Fe<sub>6</sub>AlSi (P4/mmm) / DFT-HSE06 (remark: doubtful: it relaxed to a cell whose proportions differ from the given one's by over 8%) / unit-cell volume 100.7 Å³ / number of formula units Z 1
Y<sub>4</sub>RuCo (I422) / HSE03 / unit cell volume (Z = 2) 287.1 Å³
HfTiO<sub>4</sub> (I-4m2) / DFT-PBEsol / volume of the conventional unit cell (12 atoms) 151.5 Å³ / volume per atom 12.63 Å³
TaTiW (Imma) / PET-OMat-S (machine-learned potential) / cell volume V 205.7 Å³ / number of atoms in the cell 12
MnSc2CrN4 (C2) / HSE06+D3 / volume of the unit cell (Z = 4) 317.4 Å³ / volume per atom 9.920 Å³
MnCo<sub>5</sub>Ga<sub>2</sub> (I4/mmm) / DFT-r2SCAN / cell volume V 185.8 Å³ / number of formula units Z 2
ScSiGe (Cmcm) / DFT-HSE06 / unit cell volume (Z = 4) 210.7 Å³
NaCrH4 (C2/c) / DFT-r2SCAN / cell volume V 230.2 Å³ / number of formula units Z 4
In<sub>7</sub>AlSb<sub>8</sub> (F-43m) / DFT-r2SCAN / cell volume 2203 Å³ / number of atoms in the cell 64
Pb<sub>3</sub>Se<sub>2</sub>S (Pnma) / r²SCAN+rVV10 / volume of the unit cell 672.2 Å³ / number of formula units Z 4
Pb<sub>3</sub>MoO<sub>6</sub> (R-3) / PET-OMat-S (machine-learned potential) / unit cell volume (hexagonal axes) 1017 Å³ / number of atoms in the cell 60 / volume per atom 16.95 Å³
ZrHf<sub>2</sub>Nb<sub>2</sub>N<sub>5</sub> (Imm2) / DFT-PBE / unit cell volume 229.1 Å³ / number of formula units Z 2
SrIrZnSn (R3m) / DFT-r2SCAN / volume of the conventional unit cell (hexagonal axes, Z = 3) 289.7 Å³
ZrTi<sub>3</sub>O<sub>8</sub> (I-42m) / DFT-r2SCAN / cell volume 246.3 Å³ / number of formula units Z 2 / volume per atom 10.26 Å³
ZnCdHgSe<sub>2</sub>Te (Cm) / Stillinger-Weber (force field) / volume of the conventional unit cell 665.1 Å³ / number of formula units Z 4
ZrPt<sub>3</sub>Ge<sub>2</sub>Si<sub>2</sub> (Pm) / DFT-HSE06 / volume of the conventional unit cell 133.0 Å³ / number of atoms in the cell 8
inverse spinel Mg<sub>2</sub>TiO<sub>4</sub> (Imma) / PET-MAD-S 1.6 (machine-learned potential) / conventional cell volume 300.1 Å³ / number of atoms in the cell 28
AuCuSn2 (P-3m1) / DFT-PBE / unit-cell volume (4 atoms) 85.92 Å³
Pb<sub>2</sub>GeSiO<sub>8</sub> (C2/m) / DFT-HSE06 / conventional cell volume (24 atoms) 264.0 Å³
Cd<sub>2</sub>ZnSTe<sub>2</sub> (P3m1) / PET-OMat-S (machine-learned potential) / volume of the unit cell (6 atoms) 184.5 Å³
BaV<sub>2</sub>O<sub>6</sub> (C2/m) / CHGNet 0.3.0 (machine-learned potential) / cell volume 341.3 Å³ / number of atoms in the cell 18
InGa<sub>4</sub>As<sub>5</sub> (Imm2) / DFT (LDA) / cell volume V 464.3 Å³ / number of formula units Z 2
δ-Al<sub>3</sub>Ni<sub>2</sub> / EAM (force field) / volume of the unit cell (5 atoms) 78.66 Å³
Sc2Y2Al3N7 (Cm) / DFT-PBEsol / cell volume V 319.2 Å³ / number of atoms in the cell 28
Zr<sub>2</sub>CSe MAX phase / MACE-MPA-0 (machine-learned potential) / cell volume 133.1 Å³ / number of atoms in the cell 8
Bi<sub>3</sub>SbTe<sub>6</sub> (C2/m) / HSE06+D3 / conventional cell volume (40 atoms) 1277 Å³ / volume per atom 31.93 Å³
BaVO<sub>3</sub> (P6<sub>3</sub>/mmc) / DFT-r2SCAN / unit cell volume 259.2 Å³ / number of formula units Z 4
Cd<sub>3</sub>SSe<sub>2</sub> (P-3m1) / DFT-PBE / unit cell volume 135.1 Å³ / number of atoms in the cell 6 / volume per atom 22.52 Å³
scheelite-type NaO<sub>4</sub>I (I4<sub>1</sub>/a) / MACE-MPA-0 (machine-learned potential) / unit cell volume 383.5 Å³ / number of formula units Z 4
LiIn<sub>4</sub>GeBi<sub>3</sub> (P-43m) / r²SCAN+rVV10 / cell volume V 286.9 Å³ / number of formula units Z 1
VNbO<sub>5</sub> (P1) / DFT-PBE / unit cell volume (7 atoms) 94.68 Å³ / volume per atom 13.53 Å³
AgCu<sub>9</sub> (P4/mmm) / DFT-PBEsol / unit cell volume (Z = 1) 118.9 Å³